Calculated properties

Formula; Symmetry; Theory; Result; measured
hexagonal Gd2O3; P-3m1; r2SCAN; "density 8.48 g cm⁻³; decomposition energy ΔEd (compound minus competing phases) 30 meV/atom; atomization energy per atom 7.00 eV atom⁻¹"; Gd2O3 (Ia-3): density 7.41 g/cm³ (288 to 298 K)
CoV3S6; No. 182; r2SCAN; density 4.28 g cm⁻³; -